We ran r²SCAN + spin-orbit coupling on electrons in BaCu2SnSeS3 in P1 and found that its Seebeck coefficient at room temperature and a carrier concentration of 1e+18 cm⁻³ is -347 μV/K, its Seebeck coefficient at room temperature and a carrier concentration of 1e+19 cm⁻³ is -164 μV/K, its Seebeck coefficient at room temperature and a carrier concentration of 1e+20 cm⁻³ is -48 μV/K and its Seebeck coefficient at room temperature and a carrier concentration of 1e+21 cm⁻³ is -31 μV/K.
We ran HSE06 + spin-orbit coupling on hole-type charge carriers in Sc3OsC4 in C2/m and found that its Seebeck coefficient at room temperature and a carrier concentration of 1e+18 cm⁻³ is 12 μV/K, its Seebeck coefficient at room temperature and a carrier concentration of 1e+19 cm⁻³ is 12 μV/K, its Seebeck coefficient at room temperature and a carrier concentration of 1e+20 cm⁻³ is 12 μV/K and its Seebeck coefficient at room temperature and a carrier concentration of 1e+21 cm⁻³ is 16 μV/K.
We ran HSE06 + spin-orbit coupling on hole-type charge carriers in YAgCr2O8 in I-4 (remark: The holes are so heavy that they may hop rather than move in bands, which the calculation assumes) and found that its Seebeck coefficient at room temperature and a carrier concentration of 1e+18 cm⁻³ is 742 μV/K, its Seebeck coefficient at room temperature and a carrier concentration of 1e+19 cm⁻³ is 544 μV/K, its Seebeck coefficient at room temperature and a carrier concentration of 1e+20 cm⁻³ is 346 μV/K and its Seebeck coefficient at room temperature and a carrier concentration of 1e+21 cm⁻³ is 157 μV/K.
When holes in Y4Te3Se2S2 in C2/m is calculated with HSE06 + spin-orbit coupling, the Seebeck coefficient at room temperature and a carrier concentration of 1e+18 cm⁻³ is 650 μV/K, the Seebeck coefficient at room temperature and a carrier concentration of 1e+19 cm⁻³ is 452 μV/K, the Seebeck coefficient at room temperature and a carrier concentration of 1e+20 cm⁻³ is 260 μV/K and the Seebeck coefficient at room temperature and a carrier concentration of 1e+21 cm⁻³ is 93 μV/K.
We ran r²SCAN + spin-orbit coupling on hole-type charge carriers in Ca3SiN3F in C2/c and found that its Seebeck coefficient at room temperature and a carrier concentration of 1e+18 cm⁻³ is 681 μV/K, its Seebeck coefficient at room temperature and a carrier concentration of 1e+19 cm⁻³ is 483 μV/K, its Seebeck coefficient at room temperature and a carrier concentration of 1e+20 cm⁻³ is 290 μV/K and its Seebeck coefficient at room temperature and a carrier concentration of 1e+21 cm⁻³ is 125 μV/K.
When CB electrons in Ge8Se7S in P-1 is calculated with HSE06 + spin-orbit coupling, the Seebeck coefficient at room temperature and a carrier concentration of 1e+18 cm⁻³ is -526 μV/K, the Seebeck coefficient at room temperature and a carrier concentration of 1e+19 cm⁻³ is -335 μV/K, the Seebeck coefficient at room temperature and a carrier concentration of 1e+20 cm⁻³ is -172 μV/K and the Seebeck coefficient at room temperature and a carrier concentration of 1e+21 cm⁻³ is -27 μV/K.
We ran r²SCAN + spin-orbit coupling on hole-type charge carriers in YBiV2O8 in I-4m2 and found that its Seebeck coefficient at room temperature and a carrier concentration of 1e+18 cm⁻³ is 593 μV/K, its Seebeck coefficient at room temperature and a carrier concentration of 1e+19 cm⁻³ is 396 μV/K, its Seebeck coefficient at room temperature and a carrier concentration of 1e+20 cm⁻³ is 208 μV/K and its Seebeck coefficient at room temperature and a carrier concentration of 1e+21 cm⁻³ is 66 μV/K.
When CB electrons in chalcopyrite CuBSe2 is calculated with HSE06 + spin-orbit coupling, the Seebeck coefficient at room temperature and a carrier concentration of 1e+18 cm⁻³ is -381 μV/K, the Seebeck coefficient at room temperature and a carrier concentration of 1e+19 cm⁻³ is -193 μV/K, the Seebeck coefficient at room temperature and a carrier concentration of 1e+20 cm⁻³ is -72 μV/K and the Seebeck coefficient at room temperature and a carrier concentration of 1e+21 cm⁻³ is -35 μV/K.
When hole-type charge carriers in Sn3SeS3 in P2_1/m is calculated with r²SCAN + spin-orbit coupling (remark: The undoped crystal's own electrons and holes change the coefficient by 10 μV/K or more up to 10¹⁹ per cm³ at 300 K, up to 10²⁰ at 600 K and up to 10²⁰ at 900 K, and the second set's often at heavier doping and lower temperature too. Those values, of which some even have their sign reversed, hang on the overlap, and on giving electrons and holes the same relaxation time. r2SCAN can close a real gap. HSE06 gives these bands a gap of 0.20 eV), the Seebeck coefficient at room temperature and a carrier concentration of 1e+18 cm⁻³ is 42 μV/K, the Seebeck coefficient at room temperature and a carrier concentration of 1e+19 cm⁻³ is 78 μV/K, the Seebeck coefficient at room temperature and a carrier concentration of 1e+20 cm⁻³ is 56 μV/K and the Seebeck coefficient at room temperature and a carrier concentration of 1e+21 cm⁻³ is 13 μV/K.
When CB electrons in Ca3AsBr3 in Pm-3m is calculated with HSE06 + spin-orbit coupling, the Seebeck coefficient at room temperature and a carrier concentration of 1e+18 cm⁻³ is -512 μV/K, the Seebeck coefficient at room temperature and a carrier concentration of 1e+19 cm⁻³ is -316 μV/K, the Seebeck coefficient at room temperature and a carrier concentration of 1e+20 cm⁻³ is -138 μV/K and the Seebeck coefficient at room temperature and a carrier concentration of 1e+21 cm⁻³ is -39 μV/K.
We ran HSE06 + spin-orbit coupling on hole-type charge carriers in SrAu2SnSe4 in I222 and found that its Seebeck coefficient at room temperature and a carrier concentration of 1e+18 cm⁻³ is 436 μV/K, its Seebeck coefficient at room temperature and a carrier concentration of 1e+19 cm⁻³ is 242 μV/K and its Seebeck coefficient at room temperature and a carrier concentration of 1e+20 cm⁻³ is 81 μV/K.
When hole-type charge carriers in Sr2ScAlS5 in Cmc2_1 is calculated with HSE06 + spin-orbit coupling, the Seebeck coefficient at room temperature and a carrier concentration of 1e+18 cm⁻³ is 554 μV/K, the Seebeck coefficient at room temperature and a carrier concentration of 1e+19 cm⁻³ is 358 μV/K, the Seebeck coefficient at room temperature and a carrier concentration of 1e+20 cm⁻³ is 182 μV/K and the Seebeck coefficient at room temperature and a carrier concentration of 1e+21 cm⁻³ is 71 μV/K.
We ran HSE06 + spin-orbit coupling on CB electrons in Sr6HfO8 in Fm-3m and found that its Seebeck coefficient at room temperature and a carrier concentration of 1e+18 cm⁻³ is -401 μV/K, its Seebeck coefficient at room temperature and a carrier concentration of 1e+19 cm⁻³ is -210 μV/K, its Seebeck coefficient at room temperature and a carrier concentration of 1e+20 cm⁻³ is -68 μV/K and its Seebeck coefficient at room temperature and a carrier concentration of 1e+21 cm⁻³ is -44 μV/K.
When CB electrons in Sb2O(SO4)(TeO3) in P-1 is calculated with HSE06 + spin-orbit coupling, the Seebeck coefficient at room temperature and a carrier concentration of 1e+18 cm⁻³ is -642 μV/K, the Seebeck coefficient at room temperature and a carrier concentration of 1e+19 cm⁻³ is -445 μV/K, the Seebeck coefficient at room temperature and a carrier concentration of 1e+20 cm⁻³ is -252 μV/K and the Seebeck coefficient at room temperature and a carrier concentration of 1e+21 cm⁻³ is -79 μV/K.
When electrons in Ag6MgF8 in R-3 is calculated with HSE06 + spin-orbit coupling, the Seebeck coefficient at room temperature and a carrier concentration of 1e+18 cm⁻³ is -406 μV/K, the Seebeck coefficient at room temperature and a carrier concentration of 1e+19 cm⁻³ is -215 μV/K and the Seebeck coefficient at room temperature and a carrier concentration of 1e+20 cm⁻³ is -69 μV/K.
We ran HSE06 + spin-orbit coupling on holes in Bi3GaO6 in Cmc21 and found that its Seebeck coefficient at room temperature and a carrier concentration of 1e+18 cm⁻³ is 675 μV/K, its Seebeck coefficient at room temperature and a carrier concentration of 1e+19 cm⁻³ is 477 μV/K, its Seebeck coefficient at room temperature and a carrier concentration of 1e+20 cm⁻³ is 288 μV/K and its Seebeck coefficient at room temperature and a carrier concentration of 1e+21 cm⁻³ is 134 μV/K.
When CB electrons in In3GaF6 in Fmmm is calculated with r²SCAN + spin-orbit coupling, the Seebeck coefficient at room temperature and a carrier concentration of 1e+18 cm⁻³ is -526 μV/K, the Seebeck coefficient at room temperature and a carrier concentration of 1e+19 cm⁻³ is -330 μV/K, the Seebeck coefficient at room temperature and a carrier concentration of 1e+20 cm⁻³ is -159 μV/K and the Seebeck coefficient at room temperature and a carrier concentration of 1e+21 cm⁻³ is -47 μV/K.
When CB electrons in Zn3Ta2O8 in C2/c is calculated with HSE06 + spin-orbit coupling, the Seebeck coefficient at room temperature and a carrier concentration of 1e+18 cm⁻³ is -478 μV/K, the Seebeck coefficient at room temperature and a carrier concentration of 1e+19 cm⁻³ is -284 μV/K, the Seebeck coefficient at room temperature and a carrier concentration of 1e+20 cm⁻³ is -121 μV/K and the Seebeck coefficient at room temperature and a carrier concentration of 1e+21 cm⁻³ is -64 μV/K.
We ran r²SCAN + spin-orbit coupling on CB electrons in CaAu2F12 in C2 (remark: The electrons are so heavy that they may hop rather than move in bands, which the calculation assumes) and found that its Seebeck coefficient at room temperature and a carrier concentration of 1e+18 cm⁻³ is -743 μV/K, its Seebeck coefficient at room temperature and a carrier concentration of 1e+19 cm⁻³ is -544 μV/K, its Seebeck coefficient at room temperature and a carrier concentration of 1e+20 cm⁻³ is -347 μV/K and its Seebeck coefficient at room temperature and a carrier concentration of 1e+21 cm⁻³ is -156 μV/K.
When CB electrons in discandium trisulfide (Sc2S3) in C2/c is calculated with r²SCAN + spin-orbit coupling, the Seebeck coefficient at room temperature and a carrier concentration of 1e+18 cm⁻³ is -445 μV/K, the Seebeck coefficient at room temperature and a carrier concentration of 1e+19 cm⁻³ is -256 μV/K, the Seebeck coefficient at room temperature and a carrier concentration of 1e+20 cm⁻³ is -130 μV/K and the Seebeck coefficient at room temperature and a carrier concentration of 1e+21 cm⁻³ is -42 μV/K.
When hole-type charge carriers in Sc2AlF9 in P-3m1 is calculated with r²SCAN + spin-orbit coupling, the Seebeck coefficient at room temperature and a carrier concentration of 1e+18 cm⁻³ is 815 μV/K, the Seebeck coefficient at room temperature and a carrier concentration of 1e+19 cm⁻³ is 617 μV/K, the Seebeck coefficient at room temperature and a carrier concentration of 1e+20 cm⁻³ is 419 μV/K and the Seebeck coefficient at room temperature and a carrier concentration of 1e+21 cm⁻³ is 220 μV/K.
We ran r²SCAN + spin-orbit coupling on CB electrons in K3Nb3O6(BO3)2 in P31m and found that its Seebeck coefficient at room temperature and a carrier concentration of 1e+18 cm⁻³ is -467 μV/K, its Seebeck coefficient at room temperature and a carrier concentration of 1e+19 cm⁻³ is -273 μV/K, its Seebeck coefficient at room temperature and a carrier concentration of 1e+20 cm⁻³ is -113 μV/K and its Seebeck coefficient at room temperature and a carrier concentration of 1e+21 cm⁻³ is -40 μV/K.
We ran HSE06 + spin-orbit coupling on CB electrons in bismuth sesquioxide (Bi2O3) in Pbcn and found that its Seebeck coefficient at room temperature and a carrier concentration of 1e+18 cm⁻³ is -432 μV/K, its Seebeck coefficient at room temperature and a carrier concentration of 1e+19 cm⁻³ is -238 μV/K, its Seebeck coefficient at room temperature and a carrier concentration of 1e+20 cm⁻³ is -81 μV/K and its Seebeck coefficient at room temperature and a carrier concentration of 1e+21 cm⁻³ is -19 μV/K.
When CB electrons in Cs3SiF7 in P4/mbm is calculated with r²SCAN + spin-orbit coupling, the Seebeck coefficient at room temperature and a carrier concentration of 1e+18 cm⁻³ is -391 μV/K, the Seebeck coefficient at room temperature and a carrier concentration of 1e+19 cm⁻³ is -201 μV/K and the Seebeck coefficient at room temperature and a carrier concentration of 1e+20 cm⁻³ is -62 μV/K.